Y3TaO7 (Cmcm, orthorhombic), (001)-oriented surface, Y2O3-terminated, with 2 O beneath and, on the other side, terminated by 2 O, with YTa beneath
functional: r²SCAN
mean surface energy γ: 1.43 J m-2
energy of occupied surface states above the valence band maximum: 0.63 eV
lowest empty surface level below the bottom of the conduction band: 0.31 eV
directionally averaged mean tensile surface stress f: 0.7 N/m

CaMnFeP2 (I-4m2, tetragonal), (103)-oriented surface, Mn-terminated, with P beneath and, on the other side, Fe-terminated, with P beneath
functional: r²SCAN
mean surface energy γ: 0.71 J m-2
directionally averaged mean tensile surface stress f: 0.8 N/m

Y3Mg2Ir2PtZn (Amm2, orthorhombic), (011)-oriented surface, Zn-terminated, with Ir beneath and, on the other side, YMgPt-terminated, with Mg beneath
functional: r²SCAN
mean surface energy γ: 1.32 J m-2
directionally averaged mean tensile surface stress f: 0.6 N/m

ScPd2Zn3 (P6/mmm, hexagonal), (10-10)-oriented surface, terminated by a half-occupied layer of Pd, with 2 Zn beneath and, on the other side, terminated by a half-occupied layer of Pd, with ScZn beneath
functional: r²SCAN
mean surface energy γ: 1.43 J m-2
directionally averaged mean tensile surface stress f: 1.1 N/m

Gd3NbO7 (P-1, triclinic), (010)-oriented surface, terminated by a half-occupied layer of O, with 2 O, 2 Gd, 2 Gd, 2 O, 2 O and 2 O beneath and, on the other side, terminated by a half-occupied layer of O, with 2 O, O, Gd2Nb2, O, 2 O, 2 O and 2 O beneath
functional: r²SCAN
mean surface energy γ: 1.06 J m-2
energy of occupied surface states above the valence band maximum: 0.20 eV
directionally averaged mean tensile surface stress f: 1.2 N/m

Ca4MgRh (C2/c, monoclinic), (001)-oriented surface, Ca-terminated, with Ca beneath and, on the other side, Ca-terminated, with MgRh beneath
functional: r²SCAN
mean surface energy γ: 0.70 J m-2
directionally averaged mean tensile surface stress f: 0.4 N/m

Cu2GeSe3 (Cc, monoclinic), (110)-oriented surface, terminated by a half-occupied layer of Cu, with Se and Cu beneath
functional: r²SCAN
mean surface energy γ: 0.38 J m-2
directionally averaged mean tensile surface stress f: 0.0 N/m

La5Gd3O12 (P1, triclinic), (01-1)-oriented surface, O-terminated, with LaO2 beneath and, on the other side, LaO-terminated, with O beneath
functional: r²SCAN
mean surface energy γ: 0.98 J m-2
energy of occupied surface states above the valence band maximum: 0.19 eV
lowest empty surface level below the bottom of the conduction band: 0.50 eV
directionally averaged mean tensile surface stress f: 0.4 N/m

CsNO3 (P3_1, trigonal), (10-10)-oriented surface, O-terminated, with O and O beneath
functional: r²SCAN
mean surface energy γ: 0.17 J m-2
energy of occupied surface states above the valence band maximum: 0.48 eV
directionally averaged mean tensile surface stress f: 0.1 N/m

Ca3Mo2O7 (Cc), (110) surface, ending in O (out of CaO) over Ca (out of CaO) and MoO3 and, on the other side, ending in O (out of CaO) over Ca (out of CaO) and MoO2
functional: r2SCAN+U
mean surface energy γ: 1.26 J m-2
energy of occupied surface states above the valence band maximum: 0.14 eV
directionally averaged mean tensile surface stress f: 0.6 N/m

PuNi3-type YIr3, (0001)-oriented surface, Ir-terminated, with Y beneath and, on the other side, Y-terminated, with 3 Ir beneath
functional: r²SCAN
mean surface energy γ: 2.18 J m-2
directionally averaged mean tensile surface stress f: 2.9 N/m

L12 VPt3, (110)-oriented surface, VPt-terminated, with 2 Pt beneath and, on the other side, terminated by 2 Pt, with VPt beneath
functional: r²SCAN
mean surface energy γ: 2.31 J m-2
directionally averaged mean tensile surface stress f: 2.1 N/m

EuNi2P4 (Fddd, orthorhombic), (001)-oriented surface, terminated by a half-occupied layer of Eu, with 2 P beneath
functional: r²SCAN
mean surface energy γ: 0.92 J m-2
directionally averaged mean tensile surface stress f: -1.4 N/m

Pd3Se2 (R32, rhombohedral), (11-20)-oriented surface, terminated by a half-occupied layer of Pd, with 2 Se beneath and, on the other side, terminated by a half-occupied layer of Pd, with 2 Pd beneath
functional: r²SCAN
mean surface energy γ: 0.80 J m-2
directionally averaged mean tensile surface stress f: 0.3 N/m

Ti2VPd (P4/mmm, tetragonal), (101)-oriented surface, V-terminated, with Ti beneath and, on the other side, Ti-terminated, with Pd beneath
functional: r²SCAN
mean surface energy γ: 2.10 J m-2
directionally averaged mean tensile surface stress f: 1.6 N/m

LaRhAl6 (P4/mmm), (001) surface, ending in La over Al and, on the other side, ending in Al over 2 Al
functional: r²SCAN
mean surface energy γ: 1.42 J m-2
directionally averaged mean tensile surface stress f: 0.9 N/m

CdZnSn2As4 (I-4, tetragonal), (110)-oriented surface, As-terminated, with CdSn beneath and, on the other side, ZnSnAs2-terminated, with As beneath
functional: r2SCAN+rVV10
mean surface energy γ: 0.73 J m-2
directionally averaged mean tensile surface stress f: 0.6 N/m

CaSi3 (I4/mmm, tetragonal), (001)-oriented surface, terminated by 2 Ca, with Ca beneath and, on the other side, Ca-terminated, with 4 Si beneath
functional: r²SCAN
mean surface energy γ: 0.91 J m-2
directionally averaged mean tensile surface stress f: 0.9 N/m

Hg3TeS2 (Cc, monoclinic), (110)-oriented surface, Hg-terminated, with S and Hg beneath and, on the other side, Te-terminated, with Hg and Te beneath
functional: r2SCAN+rVV10
mean surface energy γ: 0.39 J m-2
directionally averaged mean tensile surface stress f: 0.2 N/m

Yb2MgSi2 (P4/mbm, tetragonal), (100)-oriented surface, Mg-terminated, with Si beneath and, on the other side, Si-terminated, with Yb beneath
functional: r²SCAN
mean surface energy γ: 1.40 J m-2
directionally averaged mean tensile surface stress f: 0.6 N/m

Mn2Sb3Te (Pm, monoclinic), (101)-oriented surface, Sb-terminated, with 2 Mn, Sb and Sb beneath and, on the other side, Te-terminated, with Sb beneath
functional: r²SCAN
mean surface energy γ: 0.73 J m-2
directionally averaged mean tensile surface stress f: 0.7 N/m

ordered Mg0.5Cd0.5Te (Pmn2_1, orthorhombic), (010)-oriented surface, CdTe-terminated, with CdTe beneath and, on the other side, MgTe-terminated, with MgTe beneath
functional: r2SCAN+rVV10
mean surface energy γ: 0.38 J m-2
energy of occupied surface states above the valence band maximum: 0.12 eV
directionally averaged mean tensile surface stress f: 0.2 N/m

BeZnSi2As4 (I-4, tetragonal), (001)-oriented surface, terminated by a half-occupied layer of ZnSi, with 2 As beneath
functional: r²SCAN
mean surface energy γ: 1.11 J m-2
lowest empty surface level below the bottom of the conduction band: 0.77 eV
directionally averaged mean tensile surface stress f: 1.5 N/m